Within r2SCAN, Cd<sub>14</sub>Te<sub>16</sub>Ti in P-42m, no. 111 is found to have a unit cell volume of 1097 Å³ and a number of atoms in the cell of 31.
Within PBEsol+D3(BJ), AlB<sub>3</sub>N<sub>2</sub>P<sub>2</sub> in Pmm2, no. 25 is found to have a unit cell volume (Z = 1) of 97.06 Å³.
Within r2SCAN, Ba3CdO4 in R-3c is found to have a unit cell volume (hexagonal axes) of 937.0 Å³, a number of formula units Z of 6 and a volume per atom of 19.52 Å³.
Ta2WRh in Fm-3m was studied in HSE06, where its unit cell volume equals 259.9 Å³ and its number of formula units Z equals 4.
Within PBE+rVV10L, CNNbTi in P4/mmm, no. 123 is found to have a unit cell volume of 42.23 Å³, a number of formula units Z of 1 and a volume per atom of 10.56 Å³.
zinc blende titanium carbide was studied in PBEsol, where its unit cell volume (8 atoms) equals 102.9 Å³.
HfMo<sub>2</sub>O<sub>10</sub>Sn in P-1, no. 2 was studied in MACE-MPA-0 (machine-learned potential), where its unit cell volume (14 atoms) equals 248.8 Å³ and its volume per atom equals 17.77 Å³.
FeGeHf in P-62m, no. 189 was studied in PBEsol, where its unit cell volume (9 atoms) equals 132.3 Å³.
Within r2SCAN, ZrNiCuGa in F-43m is found to have a unit cell volume of 228.8 Å³ and a number of atoms in the cell of 16.
marcasite iron disulfide was studied in PBEsol, where its unit cell volume (Z = 2) equals 78.65 Å³ and its volume per atom equals 13.11 Å³.
Ca<sub>6</sub>Se<sub>5</sub> in C2/m, no. 12 was studied in r2SCAN+rVV10, where its unit cell volume equals 607.9 Å³ and its number of formula units Z equals 2.
Within r2SCAN, AgF<sub>4</sub>NO in P2<sub>1</sub>/m, no. 11 is found to have a unit cell volume of 195.9 Å³ and a number of atoms in the cell of 14.
Within PET-MAD-S 1.6 (machine-learned potential), Ge<sub>2</sub>Hf<sub>2</sub>NiPt in P-4m2, no. 115 is found to have a unit cell volume (6 atoms) of 107.0 Å³.
Within r2SCAN+rVV10, SeTeW in P-6m2, no. 187 is found to have a unit cell volume (6 atoms) of 138.2 Å³ and a volume per atom of 23.03 Å³.
Hg<sub>3</sub>Mg<sub>2</sub>SeTe<sub>4</sub> in Imm2, no. 44 was studied in PBE, where its unit cell volume (20 atoms) equals 678.6 Å³.
IrLa<sub>2</sub> in P4<sub>2</sub>/mnm, no. 136 was studied in r2SCAN, where its unit cell volume equals 202.7 Å³ and its number of atoms in the cell equals 6.